{"compound": "Nb5VW2", "space_group": "I4/mmm", "method": "r2SCAN", "mean Bader charge (Nb) [e]": 0.27, "mean Bader charge (V) [e]": 0.28, "mean Bader charge (W) [e]": -0.80}
{"compound": "orthorhombic Ca2MgMoN4", "space_group": "Pmn21, orthorhombic", "method": "r2SCAN", "energy above hull [meV/atom]": 35, "cohesive energy [eV/atom]": 4.94, "density [g/cm³]": 3.48}
{"compound": "cubic MgIrPdIn", "space_group": "F-43m, cubic", "method": "r2SCAN", "colour CIELAB (L*)": 80, "colour CIELAB (a*)": -1, "colour CIELAB (b*)": 7, "colour CIELAB (C*)": 7}
{"compound": "Sc2NiPd", "space_group": "Fm-3m", "method": "r2SCAN", "wavelength (dip in reflectance) [nm]": 460, "reflectance (dip in reflectance) [%]": 31}